Simulation summary

With PBEsol, we obtain for orthorhombic AlGaB2N4 (Amm2) a volume of the unit cell of 131.3 Å³ and a number of formula units Z of 2.
With HSE06, we obtain for beta-WSnO4 a volume of the unit cell of 435.8 Å³, a number of atoms in the cell of 24 and a volume per atom of 18.16 Å³.
With PBE, we obtain for rhombohedral TaTiB2 (R-3m) a volume of the unit cell (hexagonal axes, Z = 3) of 142.7 Å³ and a volume per atom of 11.89 Å³.
With r2SCAN, we obtain for orthorhombic ordered Hf0.0625Zr1.9375Ga (Fmm2) a volume of the unit cell (192 atoms) of 3903 Å³.
Calculations on orthorhombic Tl2PbCu(NO2)6 (Fmmm) with r2SCAN+U yield a volume of the unit cell of 1229 Å³, a number of atoms in the cell of 88 and a volume per atom of 13.97 Å³.
With r2SCAN+rVV10, we obtain for monoclinic Ba6Te3SI2 (C2/m) a volume of the unit cell (Z = 2) of 972.5 Å³ and a volume per atom of 40.52 Å³.
With PBE+D3, we obtain for double perovskite Sr2YbNbO6 a volume of the unit cell of 277.4 Å³ and a number of formula units Z of 2.
Calculations on zircon-type scandium vanadate with vdW-DF3-opt2 yield a volume of the unit cell of 282.5 Å³, a number of atoms in the cell of 24 and a volume per atom of 11.77 Å³.
Calculations on tetragonal ordered Hf2Si2PI0.5Cl0.5 (I4mm) with PET-OMat-S (machine-learned potential) yield a volume of the unit cell (24 atoms) of 436.0 Å³ and a volume per atom of 18.17 Å³.
With PBEsol, we obtain for trigonal potassium dichloroargentate (P-3m1) a volume of the unit cell (4 atoms) of 97.74 Å³.
With MACE-MPA-0 (machine-learned potential), we obtain for orthorhombic BTO (Amm2) a volume of the unit cell (10 atoms) of 134.9 Å³.
With PBE+D3(BJ), we obtain for trigonal Re2Mo2S7Se (P3m1) a volume of the unit cell of 207.7 Å³ and a number of formula units Z of 1.
With MACE-MPA-0+D3(BJ) (machine-learned potential), we obtain for tetragonal Zr2SnGeO8 (I-42m) a volume of the unit cell of 266.2 Å³ and a number of formula units Z of 2.
With PBEsol, we obtain for cubic AuInSn (F-43m) a volume of the unit cell (Z = 4) of 287.6 Å³.
Calculations on trigonal Bi2Mg4O9 (P-3c1) with r2SCAN yield a volume of the unit cell (Z = 2) of 344.4 Å³.
Calculations on tetragonal MgHgSi2P4 (I-4) with PBEsol yield a volume of the unit cell of 332.2 Å³ and a number of formula units Z of 2.
Calculations on trigonal InGa3Te4 (P3m1) with PET-MAD-S 1.6+D3(BJ) (machine-learned potential) yield a volume of the unit cell of 251.9 Å³ and a number of formula units Z of 1.
With HSE06, we obtain for CsLiMoO4 (F-43m) a volume of the unit cell of 600.0 Å³, a number of atoms in the cell of 28 and a volume per atom of 21.43 Å³.
Calculations on Na2LiWO3H3 (R3) with r2SCAN yield a volume of the unit cell (hexagonal axes) of 365.8 Å³ and a number of formula units Z of 3.
Calculations on tetragonal Cr4Co11H15 (I4/m) with r2SCAN yield a volume of the unit cell of 396.6 Å³ and a number of formula units Z of 2.
With r2SCAN+rVV10, we obtain for Mg5CrAs4 (P21/c) a volume of the unit cell (20 atoms) of 411.4 Å³.
Calculations on tetragonal ordered Ta0.75Nb1.25Mo (I4/mmm) with PBEsol yield a volume of the unit cell (24 atoms) of 400.9 Å³.
Calculations on tetragonal ordered Zr0.8Ti0.2In (P4/mmm) with r2SCAN yield a volume of the unit cell of 214.4 Å³, a number of atoms in the cell of 10 and a volume per atom of 21.44 Å³.
Calculations on orthorhombic Ti4Ni2P3 (Amm2) with PBEsol yield a volume of the unit cell (18 atoms) of 230.7 Å³.
Calculations on cubic strontium (Im-3m) with r2SCAN+rVV10 yield a volume of the unit cell of 108.7 Å³ and a number of atoms in the cell of 2.
Calculations on tetragonal Li2Co5GeB2 (P4/mbm) with r2SCAN yield a volume of the unit cell (20 atoms) of 203.2 Å³.
With PBE, we obtain for monoclinic Li4AgI5 (Cc) a volume of the unit cell of 1360 Å³, a number of formula units Z of 4 and a volume per atom of 34.00 Å³.
Calculations on hexagonal Sn3C (P63mc) with OFR2 yield a volume of the unit cell (Z = 2) of 187.1 Å³.
Calculations on cubic IrPTe (P213) with PET-OMAD-S (machine-learned potential) yield a volume of the unit cell of 219.8 Å³ and a number of formula units Z of 4.
With PET-OMAD-S (machine-learned potential), we obtain for orthorhombic CuCoSnSe4 (Imma) a volume of the unit cell (Z = 4) of 568.9 Å³.
With SevenNet-l3i5 (machine-learned potential), we obtain for orthorhombic Sr2ZrO4 (Pbam) a volume of the unit cell (Z = 2) of 216.0 Å³ and a volume per atom of 15.43 Å³.
With HISS, we obtain for orthorhombic Mg5Ag3 (Cmmm) a volume of the unit cell (16 atoms) of 308.8 Å³.